Simulation summary

Cd3InMg3 (R3, no. 146) | r2SCAN | cell volume (hexagonal axes) 459.7 Å³ | number of atoms in the cell 21